DFT results

At the dielectric-dependent PBE0 level, amorphous Ga0.6Si0.4O1.03N0.44 on GaN (remark: a learned potential made the glass) shows a computed insulator gap of 4.828 eV.

According to dielectric-dependent PBE0, a Ga2AsSb channel with an a-Ta2O5 dielectric (remark: a learned potential made the glass; this method failed its lab check) has a computed insulator gap of 5.679 eV.

At the dielectric-dependent PBE0 level, amorphous Nb0.7Zr0.3O2.35 on 4H-SiC (remark: a learned potential made the glass) shows a computed insulator gap of 5.32 eV.

At the dielectric-dependent PBE0 level, a GaN channel with an a-Al0.7Zn0.3O0.98N0.25 dielectric (remark: a learned potential made the glass) shows a computed insulator gap of 4.80 eV.

At the dielectric-dependent PBE0 level, a 4H-SiC channel with an a-Ga0.7Zr0.3O1.65 dielectric (remark: a learned potential made the glass) shows a computed insulator gap of 5.302 eV.

According to dielectric-dependent PBE0, amorphous BaO on SiGe3 (remark: a learned potential made the glass; this method failed its lab check) has a computed insulator gap of 3.696 eV.